First-principles data

According to r2SCAN, intermetallic MgZr2Pd2 in #127 has a volume of 19 Å³ per atom.
According to r2SCAN+rVV10, rubidium protactinium neptunium telluride (Rb3Pa2NpTe6) in #12 has a states at Fermi level with spin-orbit coupling of 0.40 per eV per atom.
According to PBEsol, gold indium bismuth antimonide (Au2In2BiSb) in #160 has an elastic constant C33 of 93.18 GPa, an elastic constant C44 of 14.51 GPa, a Poisson's ratio (Hill average) of 0.419, a longitudinal speed of sound in a polycrystal of 2.943 km/s, a transverse speed of sound in a polycrystal of 1.096 km/s and an elastic Debye temperature of 126.2 K.
At the PBEsol level, barium antimonide (Ba2Sb) in #139 (remark: doubtful) shows a density of states within about 0.4 eV of the Fermi level of 0.745 states/eV per atom.
According to r2SCAN, intermetallic RuIr6Ga in #123 has a bulk modulus of 332 GPa.
At the r2SCAN level, intermetallic BaZn5(110) in #63 (top layer half a layer of Zn, then Zn) shows a work function of 3.2 eV.
According to r2SCAN+rVV10, OsO2F3 in Pc has an electrons per atom (filled shells, Os 5d) of 4.7, a band centre from the valence band top (filled shells, Os 5d) of -6.53 eV, an electrons per atom (filled shells, O 2p) of 4.4, a band centre from the valence band top (filled shells, O 2p) of -4.40 eV, an electrons per atom (filled shells, F 2p) of 5.5 and a band centre from the valence band top (filled shells, F 2p) of -4.54 eV.
At the r2SCAN+SOC level, bismuth indium sulfide (Bi2In4S9) in #11 shows a valence spin splitting of 0.00 meV, a valence spin splitting coefficient α of 0.00 eV Å, a conduction spin splitting of 0.00 meV and a conduction spin splitting coefficient α of 0.00 eV Å.
At the HSE06 level, antisite Te on the Hg sublattice (Te_Hg) in ordered Mg0.25Hg0.75Te in #215 shows a transition level above valence band (+2/+1) of 0.28 eV, a transition level below conduction band (+2/+1) of 0.49 eV, a transition level above valence band (+1/0) of 0.34 eV and a transition level below conduction band (+1/0) of 0.43 eV.
According to r2SCAN, intermetallic CaIrGa3Al in #51 has a quadrupole coupling size (Al) of 25.5 MHz and a highest NQR line (Al) of 7.63 MHz.
According to r2SCAN with HSE06 band edges, Sr vacancy in SrAl2GeO6 in C2/c (remark: further charges may be stable) has a transition level above valence band (-1/-2) of 2.16 eV and a transition level below conduction band (-1/-2) of 3.45 eV.
At the r2SCAN level, Ni7As in Fm-3m shows a density of 9.27 g/cm³, an energy above competing phases of 42 meV/atom, a cohesive energy of 4.48 eV/atom and a states at Fermi level of 0.89 per eV per atom.
According to LDA, In incorporated on the Zn sublattice (In_Zn) in yttrium zinc germanide (YZnGe) in #194 (x_In = 25%) has a density of states within about 0.4 eV of the Fermi level of 0.332 states/eV per atom.
At the r2SCAN+rVV10 level, ordered Cs0.5K1.5CuAs in #6 shows a mean Bader basin volume (Cs) of 36.4 Å³, a mean Bader basin volume (K) of 22.7 Å³, a mean Bader basin volume (Cu) of 22.7 Å³ and a mean Bader basin volume (As) of 40.3 Å³.
According to r2SCAN, SrSbF5 in #57 has an elastic constant (C44) of 34.5 GPa, an elastic constant (C55) of 27.9 GPa and an elastic constant (C66) of 14.5 GPa.
At the r2SCAN level, strontium cobalt copper phosphide (Sr2CoCuP2) in #187 shows a states at the Fermi level of 0.050 per eV per atom.
At the r2SCAN level, CoIn/a-ZrO2 (remark: a learned potential made the glass; this method failed a lab check: effective work function on HfO₂) shows an effective work function of 4.019 eV.
At the r2SCAN+rVV10 level, CoPt2Se6 in C2/m shows an exfoliation energy of 28.4 meV/Å², an exfoliation energy of 108 meV/atom, an exfoliation energy from a better stacking of 37.2 meV/Å², a layer states at Fermi level of 0.39 per eV per atom and a layer work function of 5.70 eV.
At the r2SCAN+rVV10 level, WS2(0001)/BaAu2P4(001) shows a shortest distance across of 2.89 Å.
According to MACE-MPA-0 (machine-learned potential), Mn7InN2 in P4/mmm (remark: without LO-TO splitting) has a highest zone-center phonon of 521 cm⁻¹.
At the r2SCAN with HSE06 band edges level, HfRu/a-ZrO2 (remark: a learned potential made the glass; doubtful) shows a hole barrier of 4.038 eV.
According to r2SCAN, Ni incorporated on the Pt sublattice (Ni_Pt) in intermetallic Ru2PtGa4 in #139 (1 in every 4 substituted) has a density of states within about 0.4 eV of the Fermi level of 0.358 states/eV per atom.
At the r2SCAN level, osarsite (OsAsS) shows a hole mass (along b) of 0.67 m_e, a hole mass (at 9° from a) of 1.4 m_e and a hole mass (at 9° from the normal to the ab plane) of 2.7 m_e.
According to r2SCAN+rVV10, C4H7CdN3O6S in #2 has a mean Bader charge (Cd) of 1.35 e, a mean Bader charge (C) of 1.35 e, a mean Bader charge (O) of -1.25 e, a mean Bader charge (N) of -1.00 e, a mean Bader charge (H) of 0.55 e and a mean Bader charge (S) of -0.07 e.
According to HSE06, migration of the In interstitial in θ-aluminum(III) oxide in #12 (triply positive) (remark: The r2SCAN search in the smaller supercell gave a path whose top lies 0.5 eV above this path's highest saddle in that same cell; In r2SCAN a form with the displaced host atom further from the guest, or the host further rearranged, lies up to 0.5 eV below the lowest compact form; The r2SCAN search in 100 sites also met a path whose top is at only about 0.8 eV) has a migration barrier (along [0 1 0]) of 1.07 eV.
At the r2SCAN+rVV10 level, osmium(VII) oxide pentafluoride (OsOF5) in #62 shows an energy above hull of 0.0 meV/atom, a cohesive energy of 4.05 eV/atom, a density of 5.47 g/cm³ and a formation energy with spin-orbit coupling of -1.778 eV/atom.
At the optB86b-vdW level, platinous sulfide (PtS) in #131 (ε_biax = -2.4% in the (110) plane) shows an energy relative to the unstrained cell of 9.142 meV/atom and a mean in-plane stress, positive in tension of -3.213 GPa.
According to HSE06+SOC, hole transport in strontium gold oxide (SrAu2O4) in #88 has a Seebeck coefficient at 900 K (doping 1e+18 per cm³) of 866 μV/K, a Seebeck coefficient at 900 K (doping 1e+19 per cm³) of 668 μV/K, a Seebeck coefficient at 900 K (doping 1e+20 per cm³) of 470 μV/K and a Seebeck coefficient at 900 K (doping 1e+21 per cm³) of 275 μV/K.
At the MACE-MPA-0 (machine-learned potential) level, nickel tungsten boride (NiW3B4) in #8 (sheared by +1.8% between the [100] and [010] axes) shows a lowest optical phonon at the zone centre (negative if imaginary) of 80.83 cm⁻¹.
According to r2SCAN, Sr3B2S6 in #15 (300 K) has a lattice thermal conductivity within one 100 nm grain (a) of 1.5 W/(m K), a lattice thermal conductivity within one 100 nm grain (b) of 1.2 W/(m K) and a lattice thermal conductivity within one 100 nm grain (c) of 1.1 W/(m K).
At the r2SCAN+SOC level, hole transport in calcium bismuth gallium oxide (Ca2BiGaO6) in #14 shows a highest power factor over relaxation time (300 K) of 13 ×10¹⁰ W/(m K² s), a highest power factor over relaxation time (600 K) of 19 ×10¹⁰ W/(m K² s) and a highest power factor over relaxation time (900 K) of 20 ×10¹⁰ W/(m K² s).
According to r2SCAN+rVV10, C10H10Cl2N2O in #2 has a formation energy of -0.1 eV per atom.